DFT-PBEsol predicts that ordered TiRu₂Sn₀.₂₅Ge₀.₇₅ in Pm-3m has a volume of the conventional unit cell of 223.4 Å³, a number of atoms in the cell of 16 and a volume per atom of 13.96 Å³. DFT-PBEsol predicts that zinc-blende ZnSe in F-43m has a unit-cell volume (8 atoms) of 179.3 Å³. PET-OMat-S (machine-learned potential) gives C49-titanium disilicide a unit cell volume (Z = 4) of 172.6 Å³. DFT (LDA) gives InNiSb in F-43m a unit cell volume (Z = 4) of 232.5 Å³ and a volume per atom of 19.38 Å³. DFT-PBEsol gives La₁₃Sm₃Mg₄Cu₄ in R3m a volume of the conventional unit cell (hexagonal axes) of 2102 Å³, a number of formula units Z of 3 and a volume per atom of 29.19 Å³. DFT (r2SCAN) predicts that In4BiSb3 in I4mm (remark: doubtful: it relaxed to a cell whose proportions differ from the given one's by over 8%) has a volume of the unit cell (Z = 2) of 487.5 Å³. r²SCAN+rVV10 gives ThCBr in C2/m a unit cell volume of 282.1 Å³, a number of formula units Z of 4 and a volume per atom of 23.51 Å³. DFT (r2SCAN) gives BiRh3O6 in C2/m a conventional cell volume of 263.2 Å³, a number of atoms in the cell of 20 and a volume per atom of 13.16 Å³. DFT (r2SCAN) predicts that ordered Mg₀.₅Hg₀.₅Se₀.₅Te₀.₅ in P3m1 has a conventional cell volume (4 atoms) of 124.0 Å³. DFT (LDA) gives ZrGe₂S₅Te in Cm a cell volume V (18 atoms) of 386.3 Å³. revTPSS predicts that nickel oxide in R-3m has a cell volume V (hexagonal axes, Z = 3) of 53.98 Å³. SevenNet-0 (machine-learned potential) predicts that FeNi₂ in Fmmm has a unit cell volume (12 atoms) of 128.7 Å³ and a volume per atom of 10.73 Å³. DFT (r2SCAN) predicts that TiNi4Al5 in P4/mmm has a conventional cell volume (Z = 1) of 125.7 Å³. hybrid DFT (HSE06) gives Ga3P2As in I-4m2 a unit cell volume of 253.4 Å³, a number of formula units Z of 2 and a volume per atom of 21.12 Å³. SevenNet-0 (machine-learned potential) gives Ga2GeSe in I-42d a volume of the conventional unit cell of 393.3 Å³ and a number of formula units Z of 4. DFT-PBEsol predicts that MgBe₅NiO₈ in Immm has a unit-cell volume of 213.7 Å³ and a number of formula units Z of 2. DFT (LDA) gives CdMg₅Te₆ in P3m1 a volume of the conventional unit cell (12 atoms) of 387.1 Å³. DFT-PBE gives Co2RuPdSi8 in Pmm2 a unit cell volume of 170.5 Å³ and a number of formula units Z of 1. DFT-PBEsol predicts that NaLiS in P4₂/mmc has a cell volume of 117.5 Å³ and a number of formula units Z of 2. r²SCAN+rVV10 predicts that ZnCl₆ in P-1 has a volume of the unit cell (Z = 1) of 165.0 Å³ and a volume per atom of 23.57 Å³. PET-OMat-S (machine-learned potential) predicts that ScMnAu₄ in P4/mmm has a volume of the conventional unit cell (Z = 1) of 107.0 Å³. MACE-MPA-0 (machine-learned potential) gives InGa₃PSb₃ in Cm a unit-cell volume of 463.6 Å³ and a number of formula units Z of 2. r²SCAN+rVV10 predicts that Cd₃ZnTe₂Se₂ in Pmn2₁ has a unit cell volume of 475.2 Å³ and a number of formula units Z of 2. DFT (r2SCAN) predicts that La2FeGa6 in Fm-3m has a cell volume V (36 atoms) of 721.4 Å³ and a volume per atom of 20.04 Å³. DFT (r2SCAN) predicts that Ag₃Al in P4/nmm has a unit-cell volume of 135.3 Å³ and a number of atoms in the cell of 8. PET-MAD-S 1.6+D3(BJ) (machine-learned potential) predicts that Sc3InAlN5 in I4mm has a unit cell volume of 218.9 Å³ and a number of formula units Z of 2. DFT (LDA) predicts that Al₂SbAs in Pmn2₁ has a volume of the conventional unit cell of 201.8 Å³ and a number of formula units Z of 2. DFT (r2SCAN) predicts that MgCuIn in F-43m has a unit-cell volume of 239.6 Å³ and a number of atoms in the cell of 12. DFT (r2SCAN) predicts that CaSnGeO₅ in P-1 has a volume of the conventional unit cell (Z = 2) of 204.3 Å³. DFT (r2SCAN) gives MoIrPt₂ in C2/m a volume of the conventional unit cell of 716.2 Å³ and a number of atoms in the cell of 48. HSEsol gives Cs₇SrHg₄Ge₄Te₁₆ in P1 a volume of the conventional unit cell (32 atoms) of 1146 Å³. rigid-ion Morse (force field) gives Mg2Zn3O5 in R3m a cell volume V (hexagonal axes, 30 atoms) of 355.0 Å³.